DFT results

Compound & Symmetry & Functional & Result \\
\hline
ScZnGaGe & Pmmm & r²SCAN & Zn quadrupolar coupling constant CQ (absolute value) 6.40 MHz; highest Zn NQR frequency 1.71 MHz; electric field gradient Vzz at Ga 5.77 ×10²¹ V/m²; electric field gradient asymmetry η at the gallium nucleus 1; Ga quadrupolar coupling constant CQ (absolute value) 23.8 MHz; highest Ga NQR frequency 13.8 MHz \\
SrCaU2O8 & R-3m & r²SCAN & Ca quadrupolar coupling constant CQ (absolute value) 1.40 MHz; highest Ca NQR frequency 0.299 MHz; electric field gradient Vzz at U 22.5 ×10²¹ V/m²; electric field gradient asymmetry η at the uranium nucleus 0.00 \\
Sc2Ni2Zn3 & C2/m & r²SCAN & Ni quadrupolar coupling constant CQ (absolute value) 8.33 MHz; highest Ni NQR frequency 4.76 MHz \\
BaSr2Mg2 & P4/mbm & r²SCAN & Sr quadrupolar coupling constant CQ (absolute value) 24.1 MHz; highest Sr NQR frequency 3.99 MHz; electric field gradient Vzz at Mg -0.38 ×10²¹ V/m²; electric field gradient asymmetry η at the magnesium nucleus 0.47; Mg quadrupolar coupling constant CQ (absolute value) 1.85 MHz; highest Mg NQR frequency 0.533 MHz \\
Rb2Sc2USe6 & C2/m & r2SCAN+rVV10 & Sc quadrupolar coupling constant CQ (absolute value) 0.805 MHz; highest Sc NQR frequency 0.171 MHz \\
ZrH2I6 & C2/c & r2SCAN+rVV10 & H quadrupolar coupling constant CQ (absolute value) 0.090 MHz; highest H NQR frequency 0.068 MHz \\
K6Na2MnW6O24·12H2O & R-3m & r2SCAN+U & Na quadrupolar coupling constant CQ (absolute value) 0.539 MHz; highest Na NQR frequency 0.270 MHz; electric field gradient Vzz at Mn 2.06 ×10²¹ V/m²; electric field gradient asymmetry η at the manganese nucleus 0.00; Mn quadrupolar coupling constant CQ (absolute value) 16.4 MHz; highest Mn NQR frequency 4.93 MHz \\
ZrTi6Pb4 & R-3m & r²SCAN & Ti quadrupolar coupling constant CQ (absolute value) 21.1 MHz; highest Ti NQR frequency 4.52 MHz \\
SrCuZnGa & R3m & r²SCAN & Cu quadrupolar coupling constant CQ (absolute value) 31.9 MHz; highest Cu NQR frequency 15.9 MHz; electric field gradient Vzz at Zn 8.10 ×10²¹ V/m²; electric field gradient asymmetry η at the zinc nucleus 0.00; Zn quadrupolar coupling constant CQ (absolute value) 23.9 MHz; highest Zn NQR frequency 7.17 MHz \\
TaCrGaC & P-3m1 & r²SCAN & Cr quadrupolar coupling constant CQ (absolute value) 3.45 MHz; highest Cr NQR frequency 1.73 MHz; electric field gradient Vzz at Ga -13.9 ×10²¹ V/m²; electric field gradient asymmetry η at the gallium nucleus 0.00; Ga quadrupolar coupling constant CQ (absolute value) 57.6 MHz; highest Ga NQR frequency 28.8 MHz \\
Sc12Ni6Si & Im-3 & r²SCAN & Ni quadrupolar coupling constant CQ (absolute value) 32.8 MHz; highest Ni NQR frequency 18.2 MHz; electric field gradient Vzz at Si 0.00 ×10²¹ V/m² \\
Ba3Lu2O5S & P4/mmm & r²SCAN & S quadrupolar coupling constant CQ (absolute value) 4.82 MHz; highest S NQR frequency 2.41 MHz \\
AcScZn2Al2 & P-3m1 & r²SCAN & Al quadrupolar coupling constant CQ (absolute value) 5.91 MHz; highest Al NQR frequency 1.77 MHz \\
SrPd3In2 & P6_3/mmc & r²SCAN & In quadrupolar coupling constant CQ (absolute value) 188 MHz; highest In NQR frequency 31.3 MHz \\
Hf2MnZn & P4/mmm & r²SCAN & Mn quadrupolar coupling constant CQ (absolute value) 18.9 MHz; highest Mn NQR frequency 5.68 MHz; electric field gradient Vzz at Zn -0.19 ×10²¹ V/m²; electric field gradient asymmetry η at the zinc nucleus 0.00; Zn quadrupolar coupling constant CQ (absolute value) 0.574 MHz; highest Zn NQR frequency 0.172 MHz \\
Rb2HgI2F2 & I4/mmm & r2SCAN+rVV10 & I quadrupolar coupling constant CQ (absolute value) 839 MHz; highest I NQR frequency 252 MHz; electric field gradient Vzz at F 6.92 ×10²¹ V/m²; electric field gradient asymmetry η at the fluorine nucleus 0.32 \\
Ti2IrPd & P4/mmm & r²SCAN & Pd quadrupolar coupling constant CQ (absolute value) 26.6 MHz; highest Pd NQR frequency 7.97 MHz \\
ScZrCu & I4mm & r²SCAN & Zr quadrupolar coupling constant CQ (absolute value) 2.61 MHz; highest Zr NQR frequency 0.782 MHz; electric field gradient Vzz at Cu -2.45 ×10²¹ V/m²; electric field gradient asymmetry η at the copper nucleus 0.00; Cu quadrupolar coupling constant CQ (absolute value) 13.0 MHz; highest Cu NQR frequency 6.51 MHz \\
V2GaC MAX phase & - & r²SCAN & Ga quadrupolar coupling constant CQ (absolute value) 53.1 MHz; highest Ga NQR frequency 26.6 MHz; electric field gradient Vzz at C 0.12 ×10²¹ V/m²; electric field gradient asymmetry η at the carbon nucleus 0.00 \\
SO2 & Aea2 & r2SCAN+rVV10 & O quadrupolar coupling constant CQ (absolute value) 6.81 MHz; highest O NQR frequency 2.04 MHz \\
Sr3SbBO3 & P6_3/mmc & r²SCAN & B quadrupolar coupling constant CQ (absolute value) 2.70 MHz; highest B NQR frequency 1.35 MHz; electric field gradient Vzz at O -4.83 ×10²¹ V/m²; electric field gradient asymmetry η at the oxygen nucleus 0.78; O quadrupolar coupling constant CQ (absolute value) 2.99 MHz; highest O NQR frequency 0.820 MHz \\
RbLiPuBr5 & C2/c & r2SCAN+U & Li quadrupolar coupling constant CQ (absolute value) 0.023 MHz; highest Li NQR frequency 0.013 MHz \\
Sc4GaGeN2 & P-6m2 & r²SCAN & Ge quadrupolar coupling constant CQ (absolute value) 112 MHz; highest Ge NQR frequency 18.7 MHz; electric field gradient Vzz at N 0.26 ×10²¹ V/m²; electric field gradient asymmetry η at the nitrogen nucleus 0.00; N quadrupolar coupling constant CQ (absolute value) 0.129 MHz; highest N NQR frequency 0.097 MHz \\
Cs2VCl4F2 & C2/m & r2SCAN+U+rVV10 & V quadrupolar coupling constant CQ (absolute value) 0.377 MHz; highest V NQR frequency 0.079 MHz; electric field gradient Vzz at Cl 12.1 ×10²¹ V/m²; electric field gradient asymmetry η at the chlorine nucleus 0.15; Cl quadrupolar coupling constant CQ (absolute value) 23.9 MHz; highest Cl NQR frequency 12.0 MHz \\